When TiSn2 in I4/mmm is calculated with r²SCAN, the volume of the unit cell is 126.1 Å³ and the number of formula units Z is 2.

When Ti7V6N13 in #148 is calculated with r²SCAN, the cell volume V (hexagonal axes) is 724.6 Å³ and the number of formula units Z is 3.

We ran r²SCAN on SrHfSiO5 in #15 and found that its volume of the unit cell (32 atoms) is 427.2 Å³ and its volume per atom is 13.35 Å³.

When Ta7Ir6 in R-3m is calculated with PET-OMat-S (machine-learned potential), the cell volume V (hexagonal axes) is 648.9 Å³ and the number of atoms in the cell is 39.

We ran vdW-DF on KScO2 in #141 and found that its unit cell volume (16 atoms) is 237.5 Å³ and its volume per atom is 14.84 Å³.

We ran optB88-vdW on NaSrAlF6 in #149 and found that its cell volume (Z = 1) is 128.0 Å³.

We ran r²SCAN on TlAlSiS4 in #3 and found that its cell volume V is 175.5 Å³, its number of atoms in the cell is 7 and its volume per atom is 25.07 Å³.

We ran HSE on ordered Cd0.125Zn0.875Se in #156 and found that its conventional cell volume is 381.5 Å³, its number of atoms in the cell is 16 and its volume per atom is 23.85 Å³.

When PaSbO4 in #15 is calculated with r²SCAN, the volume of the conventional unit cell is 394.1 Å³, the number of formula units Z is 4 and the volume per atom is 16.42 Å³.

When PbGeTeO6 in P312 is calculated with r2SCAN+rVV10, the conventional cell volume (9 atoms) is 122.0 Å³.

When AgH4MoNO4 in #82 is calculated with vdW-DF-C09, the unit cell volume is 258.4 Å³, the number of atoms in the cell is 22 and the volume per atom is 11.75 Å³.

We ran r2SCAN+D3(BJ) on white P in #2 and found that its volume of the conventional unit cell is 620.3 Å³, its number of atoms in the cell is 24 and its volume per atom is 25.84 Å³.

We ran r²SCAN on c-BAs and found that its unit cell volume is 109.7 Å³, its number of atoms in the cell is 8 and its volume per atom is 13.71 Å³.

When Li2BaSbP in #107 is calculated with PET-MAD-S 1.6 (machine-learned potential), the unit cell volume (Z = 2) is 234.2 Å³.

When NbAl4 in #63 is calculated with r²SCAN, the cell volume V (20 atoms) is 317.2 Å³ and the volume per atom is 15.86 Å³.

We ran r²SCAN on NbOsBe2 in Fm-3m and found that its cell volume (Z = 4) is 190.2 Å³ and its volume per atom is 11.89 Å³.

When Ca2AgAl7 in #99 is calculated with GGA-PBEsol, the unit-cell volume (10 atoms) is 202.7 Å³ and the volume per atom is 20.27 Å³.

When RbCo(SO4)2 in P-1 is calculated with r2SCAN+U, the volume of the unit cell (Z = 1) is 168.1 Å³.

We ran GGA-PBEsol on Au3Pd in Fmmm and found that its unit cell volume is 261.1 Å³ and its number of formula units Z is 4.

When Ag6AsPO8 in #195 is calculated with vdW-DF, the unit cell volume is 245.3 Å³ and the number of formula units Z is 1.

When OsAlO4 in #14 is calculated with MACE-MPA-0 (machine-learned potential), the volume of the conventional unit cell (Z = 2) is 119.5 Å³.

We ran PET-OMat-S (machine-learned potential) on ordered Al0.8In0.2N in #166 and found that its volume of the unit cell (hexagonal axes, 30 atoms) is 278.9 Å³.

When YIn4N5 in #119 is calculated with r2SCAN+rVV10, the unit-cell volume (Z = 2) is 319.6 Å³.

When cristobalite-type BPO4 in I-4 is calculated with PET-OMat-S (machine-learned potential), the cell volume (Z = 2) is 132.0 Å³.